DFT results

According to MACE-MPA-0 (machine-learned potential), LuGdO3 (P3m1) has a unit cell volume (Z = 1) of 67.73 Å³.
At the PBEsol level, FePt2Zn (P4/mmm) shows a unit cell volume (4 atoms) of 54.80 Å³.
According to MACE-MPA-0 (machine-learned potential), LuPO4 (P4/nbm) has a unit cell volume of 127.2 Å³ and a number of formula units Z of 2.
According to r2SCAN, MnV5Co8Ga2 (Amm2) has a unit cell volume (32 atoms) of 379.0 Å³.
At the PBE level, PtMn (P4/mmm) shows a unit cell volume of 29.44 Å³ and a number of formula units Z of 1.
At the PET-OMat-S (machine-learned potential) level, D022 HfAl3 shows a unit cell volume of 138.7 Å³ and a number of atoms in the cell of 8.
At the r2SCAN level, Zr2SeS2 (C2/m) shows a unit cell volume of 426.4 Å³ and a number of formula units Z of 4.
According to PBEsol, Ca2PdPtH8 (C2/m) has a unit cell volume (Z = 2) of 248.4 Å³.
According to PBEsol, OsGaIn (I4mm) has a unit cell volume (Z = 2) of 97.11 Å³.
At the r2SCAN level, Sr6Ca2N4Se (R3m) shows a unit cell volume (hexagonal axes) of 1043 Å³ and a number of atoms in the cell of 39.
At the r2SCAN+rVV10 level, Sr6NiRh (C2/m) shows a unit cell volume (16 atoms) of 650.1 Å³ and a volume per atom of 40.63 Å³.
According to SevenNet-l3i5 (machine-learned potential), CdAg (Pm-3m) has a unit cell volume (2 atoms) of 39.18 Å³.
At the r2SCAN+U level, schafarzikite-type NiSb2O4 shows a unit cell volume (Z = 4) of 423.1 Å³ and a volume per atom of 15.11 Å³.
At the HSE06 level, Lu4Se3O4 (Amm2) shows a unit cell volume of 377.7 Å³, a number of formula units Z of 2 and a volume per atom of 17.17 Å³.
According to PBE+D3(BJ), defect stannite ZnGa2S4 has a unit cell volume (14 atoms) of 284.8 Å³ and a volume per atom of 20.34 Å³.
According to PBEsol, SrSeO4 (Ia-3d) has a unit cell volume (144 atoms) of 2220 Å³.